First-principles data

Ba2SrSc in F-43m by rMS-RPBEl -> cell volume 789.8 Å³, number of atoms in the cell 16, volume per atom 49.36 Å³
Ca4Zn3In in Fmmm by r2SCAN -> unit cell volume 818.0 Å³, number of atoms in the cell 32, volume per atom 25.56 Å³
orthorhombic Sc₃W₂Si₄ in Pnma by r2SCAN -> unit cell volume (36 atoms) 586.8 Å³
tetragonal InAlN₂ in P4̄m2 by MACE-MPA-0+D3(BJ) (machine-learned potential) -> cell volume V (4 atoms) 50.67 Å³, volume per atom 12.67 Å³
ZnZr3C2 in P63/mmc by PBEsol -> cell volume V 183.7 Å³, number of formula units Z 2
CsTi2CP in P4mm by LDA -> unit-cell volume 115.3 Å³, number of formula units Z 1, volume per atom 23.06 Å³
Y5Pt2As in I4/mcm by r2SCAN -> unit cell volume (Z = 4) 782.7 Å³
SnSiGe2 in P-4m2 by PET-OMat-S (machine-learned potential) -> volume of the unit cell 102.7 Å³, number of formula units Z 1
orthorhombic Ba(OH)₂·H₂O in Pmc2₁ by r2SCAN+rVV10 -> unit cell volume (Z = 2) 165.9 Å³
SrSi2-type BaSi₂ by SevenNet-l3i5 (machine-learned potential) -> volume of the unit cell (Z = 4) 310.5 Å³
tetragonal Ni₂Sb in P4/nmm by r2SCAN -> conventional cell volume (Z = 2) 86.16 Å³
rhombohedral In₂O₃ by PBE -> unit cell volume (hexagonal axes, 30 atoms) 398.3 Å³
monoclinic NaBaThF₇ in P2₁/m by LDA -> unit cell volume (20 atoms) 281.8 Å³
cubic Fe₇Al in Fm3̄m by SevenNet-0 (machine-learned potential) -> volume of the unit cell 389.8 Å³, number of formula units Z 4, volume per atom 12.18 Å³
hexagonal CaZrAg₂Pb₂ in P6̄2m by r2SCAN -> unit cell volume (Z = 3) 428.5 Å³
GaSiP in R3m by BLYP -> conventional cell volume (hexagonal axes, 18 atoms) 391.0 Å³
tetragonal Cd₂TeSe in P4̄m2 by PBE -> unit cell volume 132.2 Å³, number of formula units Z 1
monoclinic HfTi₅Cr₆Ge₆ in P2₁/m by r2SCAN -> volume of the conventional unit cell 556.9 Å³, number of formula units Z 2
Pb4(BO3)2(SO4) in P21/c by rVV10 -> unit cell volume (68 atoms) 1017 Å³, volume per atom 14.96 Å³
monoclinic ZnWO₄ in P2/c by HSEsol -> unit cell volume (Z = 2) 128.6 Å³
Li2NbBiO6 in R3 by PBEsol -> unit cell volume (hexagonal axes, Z = 3) 354.2 Å³
tetragonal SiO₂ in I4₁/amd by PET-OMAD-S+D3(BJ) (machine-learned potential) -> cell volume V (12 atoms) 102.1 Å³
cubic NiCu in Pm3̄m by SevenNet-0 (machine-learned potential) -> cell volume (Z = 1) 22.68 Å³
Ga4As3Sb in P3m1 by GFN1-xTB (tight binding) -> cell volume (8 atoms) 202.3 Å³
cubic CsCdCl3 in Pm-3m by MS-PBEl -> conventional cell volume 153.8 Å³, number of formula units Z 1
triclinic SrCo₂Ge₂O₈ in P1 by PBE+U -> conventional cell volume 203.5 Å³, number of formula units Z 1
tetragonal YAg₂P₂ in I4/mmm by PBEsol -> unit cell volume 180.4 Å³, number of formula units Z 2
tetragonal La₂AgAl₃Ge₄ in P4̄m2 by r2SCAN -> cell volume V (10 atoms) 212.0 Å³
rhombohedral La₂CoSn in R3m by LDA -> unit cell volume (hexagonal axes) 292.1 Å³, number of formula units Z 3
Sb4Te4I3Cl in Cm by PET-OMat-S+D3(BJ) (machine-learned potential) -> unit cell volume 828.3 Å³, number of atoms in the cell 24
GeSi3 in P3m1 by LDA -> conventional cell volume 80.20 Å³, number of atoms in the cell 4
HgGa4Sb4Te in Pmn21 by HSE06+D3 -> unit cell volume (Z = 2) 573.0 Å³